CuSrBa3O5 (Pmmn) by DFT (r2SCAN) -> unit cell volume 360.0 Å³, number of formula units Z 2
VKS3 (P21/m) by r2SCAN+rVV10 -> unit cell volume 239.7 Å³, number of atoms in the cell 10
ZnBe3S2Se2 (P3m1) by DFT-PBEsol -> unit cell volume (Z = 1) 134.5 Å³
HfZr2TiO8 (Imm2) by SevenNet-0 (machine-learned potential) -> unit-cell volume 300.4 Å³, number of formula units Z 2, volume per atom 12.52 Å³